DFT results

r2SCAN+rVV10 run on CuPt-ordered Ga₂AsP, (011̄8) surface finished: surface energy = 0.94 J/m²
DFT-r2SCAN run on monoclinic LaMoN₃ (space group C2/c) finished: shear modulus = 39 GPa, Young's modulus = 102 GPa
DFT-r2SCAN run on hexagonal WNiP (space group P6̄2m) finished: shear modulus = 93 GPa, Young's modulus = 250 GPa
PBEsol+DMFT at 600 K with a fixed double counting run on NaCo2Se2 (space group I4/mmm), double counting: fixed, bands: pbesol, kelvin: 600 finished: magnetic ions' share of the states at the poorer edge of the gap by DMFT, taken as 0 if there is no gap or a wide band sets it = 0.00 %
HSE06 + SOC run on Sr3CaPtO6 (space group R-3c), electrons finished: Seebeck coefficient at 300 K (doping 1e+18 per cm³) = -772 μV/K, Seebeck coefficient at 300 K (doping 1e+19 per cm³) = -574 μV/K, Seebeck coefficient at 300 K (doping 1e+20 per cm³) = -376 μV/K, Seebeck coefficient at 300 K (doping 1e+21 per cm³) = -181 μV/K
rVV10 run on monoclinic ZnB₁₂O₁₄(OH)₁₀ (space group P2₁/c) finished: formation energy = -2.02 eV per atom
r2SCAN+U run on monoclinic Co₃FeO₈ (space group Cc) (remark: may be too low, without LO-TO splitting) finished: highest phonon frequency = 683 cm-1
MACE-MPA-0+D3(BJ) (machine-learned potential) run on rhombohedral CrRuFeGe (space group R3m), neutral antisite Ru on the Cr sublattice, 32-atom cell, chemical potentials of the pure elements finished: formation energy = 0.95 eV
DFT-HSE06 run on rhombohedral RbCdF₃ (space group R3̄c) finished: calculated least direct gap = 5.28 eV, calculated band gap with spin-orbit coupling = 5.27 eV
DFT-r2SCAN run on monoclinic CaZn₃O₄ (space group Cm) finished: lattice thermal conductivity along a at 300 K by the Boltzmann equation in r2SCAN = 9.80 W/(m K), lattice thermal conductivity along b at 300 K by the Boltzmann equation in r2SCAN = 12.66 W/(m K), lattice thermal conductivity along c at 300 K by the Boltzmann equation in r2SCAN = 7.79 W/(m K), free path beyond which half of the heat is carried at 300 K by the Boltzmann equation in r2SCAN = 24.8 nm, mean lattice thermal conductivity with one isotope of each element at 300 K by the Boltzmann equation in r2SCAN = 10.30 W/(m K), share of the heat-carrying phonons' scattering that is by four-phonon collisions at 300 K by the Boltzmann equation in r2SCAN = 7.7 %
r2SCAN+rVV10 run on orthorhombic ScGe₂(021)/tetragonal AgGaS₂(101) finished: shortest distance across = 2.36 Å, interface dipole = -0.249 eV
r2SCAN+rVV10 run on tetragonal Ba₂SbTe₅ (space group I4mm) (remark: metallic, and in good metals electrons carry most of the heat) finished: bulk over shear modulus = 2.28, longitudinal sound speed = 3.25 km/s, transverse sound speed = 1.71 km/s, mean sound speed = 1.91 km/s, Debye temperature = 170 K, minimum lattice thermal conductivity = 0.33 W/(m K)
PBEsol+SOC run on tetragonal NdAuIn₃ (space group I4mm) finished: net magnetic moment = 0.71 μB per atom
DFT-r2SCAN run on orthorhombic Ce₂Ru₂Sn (space group Cmmm) finished: absorption of a small sphere in water (400 to 700 nm) = 10 μm²/μm³, absorption of a small sphere in water (700 to 1350 nm) = 3.4 μm²/μm³
DFT-r2SCAN run on Pb2SnS3 (space group Immm), started as Imm2 finished: formation energy = -0.59 eV per atom
r2SCAN+rVV10 run on monoclinic CeBr₃Cl (space group C2/m) finished: highest phonon frequency = 269 cm-1, highest longitudinal phonon frequency at gamma = 269 cm-1
DFT-r2SCAN run on monoclinic Nb₅Mo (space group C2/m), (101̄) surface finished: surface energy = 2.65 J/m²
DFT-r2SCAN run on orthorhombic Zr₅Rh (space group Cmmm) finished: elastic constant (C44) = 55.9 GPa, elastic constant (C55) = 30.9 GPa, elastic constant (C66) = 38.6 GPa
DFT-r2SCAN run on tetragonal Ba₂ZnS₂F₂ (space group P4̄m2) finished: quadrupole coupling size (Zn) = 7.72 MHz, highest NQR line (Zn) = 2.32 MHz, field gradient Vzz (S) = 9.29 ×10²¹ V/m², field gradient's asymmetry (S) = 0.98, quadrupole coupling size (S) = 15.6 MHz, highest NQR line (S) = 8.95 MHz
DFT-r2SCAN run on monoclinic Na₂CrVSe₄ (space group P2/m) finished: calculated least direct gap = 0.21 eV
MACE-MPA-0 (machine-learned potential) run on trigonal PtCo₄Ni (space group P3m1) finished: formation energy = 0.04 eV per atom
r2SCAN+U run on rhombohedral Cs₂MnW₃O₁₂ (space group R3̄m) finished: energy above hull = 3 meV/atom, density = 6.72 g/cm³
r2SCAN+rVV10 run on a-Al₀.₆₆La₀.₂₂Y₀.₁₂O₁.₅ (remark: a learned potential made the glass) finished: harmonic heat capacity (500 K) = 0.647 J/(g K), harmonic heat capacity (600 K) = 0.675 J/(g K)
r2SCAN+rVV10 run on hexagonal Sr₂PdAuSb₂ (space group P6̄m2) finished: interband ε2 (3 eV) = 8.1, interband ε2 (5 eV) = 5.6
r2SCAN+rVV10 run on triclinic C₆H₁₇Cl₂N₃O₅Pt (space group P1̄) finished: energy above hull = 179 meV/atom, cohesive energy = 4.17 eV/atom, density = 2.46 g/cm³, formation energy with spin-orbit coupling = -0.544 eV/atom
DFT-r2SCAN run on tetragonal Ca₂PdGa₁₀ (space group I4/mmm) finished: colour CIELAB (L*) = 83, colour CIELAB (a*) = -2, colour CIELAB (b*) = 1, colour CIELAB (C*) = 2
r2SCAN + SOC run on orthorhombic SrZnO₂ (space group Pna2₁), conduction electrons finished: Seebeck coefficient at 300 K (doping 1e+18 per cm³) = -362 μV/K, Seebeck coefficient at 300 K (doping 1e+19 per cm³) = -176 μV/K, Seebeck coefficient at 300 K (doping 1e+20 per cm³) = -51 μV/K
DFT-r2SCAN run on tetragonal ScTiFe₂ (space group P4/mmm) finished: unscreened plasma energy of free electrons = 4.98 eV, least unscreened plasma energy over polarisations = 4.53 eV, lowest plasmon = 14.40 eV, sunlight absorbed by an opaque piece = 44 %, daylight through a 10 nm film = 28 %, width of hyperbolic range = 0.00 eV
DFT-PBEsol run on Ta2Nb4CN5 (space group P-6m2), neutral Nb-on-Ta antisite, 48-atom cell, from the pure elements finished: formation energy = 0.05 eV
DFT-r2SCAN run on rhombohedral Cd₈S₆SeTe (space group R3m) finished: formation energy = -0.76 eV per atom
r2SCAN+rVV10 run on LiZr2S4 (space group Fd-3m) finished: net magnetic moment = 0.00 μB per atom
DFT-r2SCAN run on trigonal CuSbF₆ (space group P3̄1c) finished: field gradient Vzz (Cu) = -1.25 ×10²¹ V/m², field gradient's asymmetry (Cu) = 0.00, quadrupole coupling size (Cu) = 6.63 MHz, highest NQR line (Cu) = 3.32 MHz, field gradient Vzz (Sb) = -1.05 ×10²¹ V/m², field gradient's asymmetry (Sb) = 0.00